{"compound": "Rb3Sc8S12", "space_group": "P2/m", "method": "r2SCAN meta-GGA", "volume of the conventional unit cell (Z = 1) [Å³]": 526.0}
{"compound": "CdLaAg2", "space_group": "R-3m", "method": "HSE06 hybrid DFT", "unit-cell volume (hexagonal axes) [Å³]": 289.0, "number of atoms in the cell": 12}
{"compound": "Sc5AsS4", "space_group": "Immm", "method": "MACE-MPA-0 (machine-learned potential)", "volume of the conventional unit cell (20 atoms) [Å³]": 364.7}
{"compound": "CsTlAg2Te2", "space_group": "P-3m1", "method": "r²SCAN+rVV10", "unit-cell volume [Å³]": 196.1, "number of atoms in the cell": 6}
{"compound": "Tc8RhGe", "space_group": "Amm2", "method": "r2SCAN meta-GGA", "cell volume [Å³]": 282.6, "number of formula units Z": 2, "volume per atom [Å³]": 14.13}
{"compound": "KFe2F5", "space_group": "I4/mmm", "method": "r²SCAN+U", "unit cell volume (16 atoms) [Å³]": 302.1, "volume per atom [Å³]": 18.88}
{"compound": "Ta2VC3", "space_group": "I4/mmm", "method": "revTPSS", "conventional cell volume [Å³]": 125.6, "number of formula units Z": 2, "volume per atom [Å³]": 10.47}
{"compound": "Ba5Al12SnO24", "space_group": "P3", "method": "r2SCAN meta-GGA", "cell volume [Å³]": 625.8, "number of atoms in the cell": 42, "volume per atom [Å³]": 14.90}
{"compound": "alpha-tin", "method": "TPSS", "cell volume (8 atoms) [Å³]": 289.3, "volume per atom [Å³]": 36.16}
{"compound": "C15 LaRu2", "method": "r2SCAN meta-GGA", "unit cell volume [Å³]": 454.6, "number of atoms in the cell": 24}
{"compound": "TaZn3", "space_group": "P4/mmm", "method": "DFT-LDA", "volume of the unit cell (4 atoms) [Å³]": 56.09, "volume per atom [Å³]": 14.02}
{"compound": "Pb (lead)", "space_group": "I41/amd", "method": "PET-OMAD-S (machine-learned potential)", "unit cell volume (4 atoms) [Å³]": 125.5}